Computed values

| crystal | symmetry | theory | remark | result |
|---|---|---|---|---|
| double perovskite NaLa$_2$TaO$_6$ | - | r²SCAN | - | unit cell volume 277.6 Å³; number of formula units Z 2 |
| sederholmite (NiSe) | - | BLYP | - | unit cell volume 66.74 Å³; number of formula units Z 2 |
| La$_2$SnO$_4$ | P3$_1$ | r2SCAN+rVV10 | - | unit cell volume 404.7 Å³; number of atoms in the cell 21 |
| La8IrGe2 | C2/m | r²SCAN | - | unit cell volume 724.5 Å³; number of atoms in the cell 22 |
| BaSc$_2$Y | P4/mmm | r²SCAN | - | unit cell volume (Z = 1) 137.9 Å³ |
| Ag$_2$CuHF$_6$ | Pmn2$_1$ | r2SCAN+U | - | unit cell volume 260.4 Å³; number of formula units Z 2 |
| Hf3N2 | R3m | r²SCAN | - | unit cell volume (hexagonal axes, 15 atoms) 208.5 Å³ |
| AuCuSn$_2$ | Imm2 | LDA | - | unit cell volume 317.4 Å³; number of atoms in the cell 16 |
| La2GaI2 | P-3m1 | r2SCAN+rVV10 | - | unit cell volume (Z = 1) 185.1 Å³; volume per atom 37.02 Å³ |
| Tl2Mn3O7 | P-1 | PBE+U | - | unit cell volume 363.1 Å³; number of atoms in the cell 24; volume per atom 15.13 Å³ |
| MgSc$_3$Ru$_2$ | P4/mmm | PBEsol | - | unit cell volume (Z = 1) 110.6 Å³ |
| In$_2$Al$_4$N$_3$As$_3$ | P3m1 | PBEsol | - | unit cell volume 212.3 Å³; number of formula units Z 1; volume per atom 17.69 Å³ |
| Cu$_3$NiO$_4$ | P$\bar{1}$ | r2SCAN+U | - | unit cell volume 483.4 Å³; number of atoms in the cell 48 |
| ordered NbCoSi$_{0.75}$Ge$_{0.25}$ | P$\bar{4}$3m | PBEsol | - | unit cell volume (12 atoms) 174.6 Å³; volume per atom 14.55 Å³ |
| BiSb3Se6 | P21/m | r2SCAN+rVV10 | - | unit cell volume 558.8 Å³; number of formula units Z 2 |
| W$_7$Cr | C2/m | PBE | - | unit cell volume (16 atoms) 250.1 Å³; volume per atom 15.63 Å³ |
| CaTaIr$_2$ | P4/mmm | r²SCAN | - | unit cell volume 73.28 Å³; number of atoms in the cell 4; volume per atom 18.32 Å³ |
| beta-HgS | F-43m | AM05 | - | unit cell volume (Z = 4) 206.0 Å³ |
| BaPaP$_2$ | R$\bar{3}$m | PBEsol | - | unit cell volume (hexagonal axes) 317.2 Å³; number of atoms in the cell 12; volume per atom 26.43 Å³ |
| chalcopyrite CuAlTe$_2$ | - | PBE | - | unit cell volume 450.1 Å³; number of atoms in the cell 16 |
| Hf$_2$SnSe$_6$ | P$\bar{3}$m1 | HSE06+D3(BJ) | - | unit cell volume 216.4 Å³; number of formula units Z 1 |
| RbSrBi | Pnma | r²SCAN | - | unit cell volume (Z = 4) 530.8 Å³ |
| Fe | Fm$\bar{3}$m | LDA | doubtful | unit cell volume 38.47 Å³; number of atoms in the cell 4; volume per atom 9.618 Å³ |
| rock-salt SrSe | Fm-3m | r2SCAN+D3(BJ) | - | unit cell volume 242.8 Å³; number of formula units Z 4 |
| CaCdAsH | P6$_3$mc | PBEsol+D3(BJ)-ATM | - | unit cell volume (8 atoms) 149.9 Å³ |
| MnFeGaO4 | Imma | PBE+U | - | unit cell volume 318.9 Å³; number of atoms in the cell 28; volume per atom 11.39 Å³ |
| CaPdAs | P6$_3$/mmc | r²SCAN | - | unit cell volume (Z = 2) 128.0 Å³ |
| SnGeSi$_6$ | Cm | r²SCAN | - | unit cell volume 352.5 Å³; number of formula units Z 2 |
| ordered Zn$_{0.2}$Cd$_{0.4}$Hg$_{0.4}$Se$_{0.4}$Te$_{0.6}$ | Cm | PET-OMAD-S (machine-learned potential) | - | unit cell volume (20 atoms) 611.3 Å³; volume per atom 30.57 Å³ |
| SrCaSc2P2O2 | Pm | PBEsol | - | unit cell volume (8 atoms) 175.9 Å³ |
| W$_2$Co$_2$Cu$_3$Ni | Fmmm | HSEsol | doubtful: it relaxed to a cell whose proportions differ from the given one's by over 8% | unit cell volume (32 atoms) 379.6 Å³ |
| PdSn$_3$P$_4$ | I$\bar{4}$2m | r²SCAN | - | unit cell volume (Z = 2) 385.2 Å³ |